First-principles data

| Compound | Space group | Theory | Remark | Result |
|---|---|---|---|---|
| Ba3Cr2O5F2 | I4/mmm | r²SCAN | - | net moment 0.00 μB/formula unit |
| Ba2NpS6 | I-4m2 | r²SCAN | the magnetic order is undecided | magnetic moment per formula unit 3.00 μB |
| SrCdSnO4 | P2/m | HSE06 | - | net moment per formula unit 0.00 μB |
| GdMnO4 | I4_1/a | PBE | - | net moment per formula unit 0.00 μB |
| fct CoPt | - | r²SCAN | - | net moment per formula unit 2.41 μB |
| AgHgSBr | Pmma | r2SCAN+rVV10 | - | magnetic moment 0.00 μB/formula unit |
| ScMnPb | P4/nmm | PBEsol | another spin order may be lower | total spin moment 2.32 μB/formula unit |
| Fe3Ni2 | C2/m | r²SCAN | - | net magnetic moment 9.60 μB/formula unit |
| Pd3Se2 | R32 | r²SCAN | - | net moment per formula unit 0.00 μB |
| Ba3PdCd3 | Imm2 | PBEsol | - | total magnetic moment per formula unit 0.00 Bohr magnetons |
| TlCu2MnTe4 | I-42m | r2SCAN+rVV10 | - | total magnetic moment per formula unit 4.0 μB |
| higher manganese silicide Mn4Si7 | - | r²SCAN | - | total magnetic moment 0.00 μB per formula unit |